[r2SCAN meta-GGA] ordered Cd0.5Zn0.5S0.625Se0.375 (#156) (remark: doubtful): c-axis component of the lattice thermal conductivity tensor at 300 K = 2.948 W m⁻¹ K⁻¹
[r2SCAN meta-GGA] As1 Ba1 F1 Zn1 (#129) (remark: doubtful): c-axis component of the lattice thermal conductivity tensor at 300 K = 3.627 W m⁻¹ K⁻¹